First-principles data

| crystal | functional | remark | result |
|---|---|---|---|
| P-1 In4Sn3O12(001) on I-42d CuGaS2(110) | r2SCAN+rVV10 | - | interfacial work of separation 1.13 J/m²; d_min (film–substrate) 1.85 Å; interface dipole (ID) -0.214 eV |
| chalcopyrite AgAlTe2(101) on a cubic YNiBi(110) substrate | r2SCAN+rVV10 | - | interfacial work of separation 1.08 J/m²; d_min (film–substrate) 2.33 Å; interface dipole (ID) 0.76 eV |
| cubic YB6(111) on a trigonal HfTe2(0001) substrate | r2SCAN+rVV10 | - | interfacial work of separation 0.454 J/m²; d_min (film–substrate) 2.95 Å; work function difference (YB6 minus HfTe2) -0.907 eV |
| I4/mcm Ta2Ni(110) on Pnma SrCaSn(001) | r2SCAN+rVV10 | this method failed a lab check: work of separation | interfacial work of separation 2.33 J/m² |
| orthorhombic PrScO3(001) on a tetragonal SnO2(100) substrate | r2SCAN+rVV10 | - | interfacial work of separation 2.58 J/m²; d_min (film–substrate) 1.99 Å; interface dipole (ID) -2.83 eV |
| TiSi2(010) (Cmcm) on a cubic TiN(100) substrate, coincidence cell 2 | r2SCAN+rVV10 | - | interfacial work of separation 1.91 J/m²; d_min (film–substrate) 1.95 Å; work function difference (TiSi2 minus TiN) 0.870 eV |
| orthorhombic GeS(100) on a tetragonal CuInSe2(110) substrate | r2SCAN+rVV10 | - | interfacial work of separation 0.33 J/m²; d_min (film–substrate) 2.81 Å; interface dipole (ID) -0.46 eV |
| cubic Ar(100) on a cubic Si(100) substrate | r2SCAN+rVV10 | - | interfacial work of separation 0.116 J/m²; d_min (film–substrate) 3.51 Å; interface dipole (ID) -0.197 eV |